DFT results

Compound & Space group & Functional & Result \\
\hline
tetragonal Ag$_{2}$HgSiSe$_{4}$ & I$\bar{4}$2m & HSE06+D3 & unit cell volume (Z = 2) 395.5 Å³ \\
CdN6 & P21/c & rev-vdW-DF2 & volume of the conventional unit cell (Z = 4) 414.1 Å³ \\
cubic IrPt$_{3}$Si$_{8}$ & Pm$\bar{3}$m & DFT-PBEsol & cell volume 188.1 Å³; number of atoms in the cell 12 \\
monoclinic SrOBr & C2/m & DFT (LDA) & cell volume V 274.4 Å³; number of atoms in the cell 12; volume per atom 22.86 Å³ \\
rhombohedral InAl$_{4}$As$_{2}$P$_{3}$ & R3m & DFT-PBEsol & volume of the unit cell (hexagonal axes) 670.0 Å³; number of atoms in the cell 30 \\
cubic MgRh$_{2}$Se$_{4}$ & Fd$\bar{3}$m & DFT-r2SCAN & volume of the conventional unit cell (56 atoms) 1198 Å³ \\
trigonal Hf$_{3}$TiNb$_{2}$N$_{6}$ & P$\bar{3}$m1 & WC & volume of the unit cell 130.3 Å³; number of formula units Z 1 \\
monoclinic NbSn$_{2}$PtS$_{8}$ & P2/m & vdW-DF2 & unit cell volume 290.2 Å³; number of formula units Z 1 \\
monoclinic PbFe$_{3}$Te$_{3}$ & P2$_{1}$/m & DFT-r2SCAN & unit cell volume (14 atoms) 326.5 Å³; volume per atom 23.32 Å³ \\
tetragonal TaZr$_{2}$C$_{3}$ & P4/nmm & DFT-r2SCAN & unit cell volume 148.3 Å³; number of atoms in the cell 12 \\
LaMgBi2 & I4/mmm & SevenNet-0 (machine-learned potential) & unit-cell volume (Z = 4) 480.0 Å³ \\
hexagonal HfTa$_{8}$AlC$_{6}$ & P$\bar{6}$m2 & DFT-PBEsol & volume of the conventional unit cell 207.7 Å³; number of formula units Z 1 \\
Heusler ZrNi2In & Fm-3m & PET-OMat-S (machine-learned potential) & unit-cell volume (16 atoms) 251.2 Å³ \\
tetragonal Ru$_{2}$PtAl$_{3}$ & P4/mmm & DFT-PBEsol & unit-cell volume 81.17 Å³; number of atoms in the cell 6; volume per atom 13.53 Å³ \\
orthorhombic Cs$_{2}$MoS$_{4}$ & Pnma & r2SCAN+rVV10 & unit cell volume (Z = 4) 915.9 Å³ \\
orthorhombic LiTaNb$_{2}$N$_{4}$ & Pmma & DFT-r2SCAN & cell volume V 161.6 Å³; number of atoms in the cell 16; volume per atom 10.10 Å³ \\
rhombohedral PmMgAg$_{2}$ & R$\bar{3}$m & DFT-r2SCAN & cell volume (hexagonal axes) 265.1 Å³; number of formula units Z 3 \\
hexagonal Ti$_{3}$Ir$_{2}$PdAl$_{3}$ & P$\bar{6}$2m & DFT-PBEsol & unit-cell volume (9 atoms) 135.4 Å³; volume per atom 15.04 Å³ \\
orthorhombic Ag$_{2}$Te & Pmmn & DFT-r2SCAN & volume of the conventional unit cell (6 atoms) 146.5 Å³; volume per atom 24.42 Å³ \\
orthorhombic Hg$_{3}$ZnSe$_{4}$ & Amm2 & MACE-MPA-0 (machine-learned potential) & unit cell volume 464.7 Å³; number of formula units Z 2 \\
tetragonal S$_{2}$MoO$_{9}$ & P4/mmm & PET-MAD-S 1.6 (machine-learned potential) & volume of the conventional unit cell (12 atoms) 133.0 Å³ \\
tetragonal Nb$_{2}$MnB$_{2}$ & P4/mbm & DFT-PBEsol & unit cell volume 110.3 Å³; number of formula units Z 2 \\
tetragonal BaMg$_{4}$GeSi$_{2}$ & P4/mmm & PET-OMat-S (machine-learned potential) & conventional cell volume (Z = 1) 186.6 Å³; volume per atom 23.33 Å³ \\
MgGa4Al3 & P4/mmm & DFT-PBEsol & unit cell volume 137.0 Å³; number of formula units Z 1 \\
tetragonal LaSi$_{2}$NbO$_{8}$ & I$\bar{4}$m2 & DFT (LDA) & unit cell volume 279.3 Å³; number of atoms in the cell 24; volume per atom 11.64 Å³ \\
cubic Ca$_{3}$PCl$_{3}$ & Pm$\bar{3}$m & DFT-PBEsol & unit cell volume 178.0 Å³; number of formula units Z 1 \\
rhombohedral PbSi$_{4}$Ge$_{5}$ & R3m & PET-OMat-S (machine-learned potential) & unit-cell volume (hexagonal axes) 716.1 Å³; number of atoms in the cell 30 \\
Zn2AlNbN4 & I-4 & r2SCANh & unit cell volume 190.6 Å³; number of formula units Z 2 \\
Ba2Zn2As2O & C2/m & DFT-r2SCAN & conventional cell volume (14 atoms) 318.9 Å³ \\
Ti4WGe3 & I4/mcm & DFT-r2SCAN & cell volume V 502.4 Å³; number of formula units Z 4; volume per atom 15.70 Å³ \\
orthorhombic LiNbS$_{3}$ & Amm2 & PET-OMAD-S (machine-learned potential) & conventional cell volume 227.0 Å³; number of formula units Z 2 \\
L12 MgAg3 & Pm-3m & EAM (force field) & unit cell volume (Z = 1) 72.69 Å³ \\